First-principles data

Compound & Space group & Method & Effective electron mass in the c direction [mₑ] & Electron effective mass along the a axis [mₑ] & Electron effective mass me* along the b direction [mₑ] \\
\hline
Fr2CdS2 & Ibam & r²SCAN+rVV10 & 0.23 & 0.25 & 0.28 \\